Crystal  Symmetry  Method  Result
Na₃Cu₃P₂  #166  r²SCAN+rVV10  volume of the unit cell (hexagonal axes, 24 atoms) 431.5 Å³; volume per atom 17.98 Å³
ThRhAl  P-62m  r2SCAN  unit cell volume 184.7 Å³; number of atoms in the cell 9; volume per atom 20.52 Å³
Y₂IrAuC  #123  HSE06  volume of the conventional unit cell 95.92 Å³; number of atoms in the cell 5
NiAg₂Zn  #123  revPBE  conventional cell volume (Z = 1) 61.10 Å³; volume per atom 15.28 Å³